C11H18CdO10 (space group P-1), (100) surface, ending in O over H (out of CH2O), O, CH (out of CH2O), HO (out of CH2O), CHO (out of CH2O) and H, from the bulk band edges / r2SCAN+rVV10 / surface ionization potential (IP): 5.94 eV
double perovskite Ba2YSbO6 (space group Fm-3m) / PBEsol, at the ground state's structure / estimated depth of the Ce³⁺ 5d level below the conduction band edge: -0.59 eV
SnFeMgO$_4$ (space group Imma), tin-119 Mössbauer spectra / r2SCAN / chemical isomer shift of tin relative to SnO$_2$ or CaSnO$_3$: 0.31 mm/s / QS(Sn): 0.78 mm/s / principal EFG component V$_{zz}$ at the Sn site: -8.62 ×10²¹ V/m² / Sn quadrupolar asymmetry parameter η$_Q$: 0.77
I-Cu2WS4 (space group I-42m) / r2SCAN+rVV10 shifted to the HSE06 gap / refractive index n (λ → ∞): 2.64 / high-frequency dielectric constant: 6.98 / refractive index n (λ = 589 nm): 2.92 / birefringence in the long-wavelength limit: 0.271 / birefringence (λ = 589 nm): 0.352 / photon energy hν at the 1 per micron onset of direct absorption: 2.70 eV